DFT results

- Sc<sub>2</sub>MgNi<sub>2</sub> (Immm, no. 71): DFT (r2SCAN) average atomic basin volume of scandium from Bader analysis 12.4 Å^3, average atomic basin volume of magnesium from Bader analysis 6.9 Å^3, average atomic basin volume of nickel from Bader analysis 26.5 Å^3
- Cr<sub>2</sub>(PO<sub>4</sub>)<sub>3</sub> (R-3c, no. 167): r2SCAN+U formation enthalpy -2.16 eV atom⁻¹